DFT results

- TlNiAlF6 in P312, No. 149: MACE-MPA-0 (machine-learned potential) unit cell volume 145.5 Å³, number of atoms in the cell 9
- YPaO4 in I41/amd, No. 141: r²SCAN+rVV10 unit cell volume 306.2 Å³, number of atoms in the cell 24, volume per atom 12.76 Å³
- AsTe2 in Pnma, No. 62: r²SCAN+rVV10 unit cell volume 349.4 Å³, number of formula units Z 4, volume per atom 29.12 Å³
- Ra2MnTaO6 in I4/mmm, No. 139: r²SCAN+U unit cell volume 283.0 Å³, number of formula units Z 2
- BaCaTi2O6 in Pmm2, No. 25: r²SCAN unit cell volume 122.8 Å³, number of formula units Z 1
- Y3PdNiCuSi3 in P-6, No. 174: CHGNet 0.3.0 (machine-learned potential) unit cell volume (Z = 1) 162.1 Å³
- Mn3Al in Pm-3n, No. 223: PBE unit cell volume 94.24 Å³, number of formula units Z 2
- Tl4SbAsBi2 in I-4, No. 82: MACE-MPA-0 (machine-learned potential) unit cell volume 610.3 Å³, number of formula units Z 2, volume per atom 38.14 Å³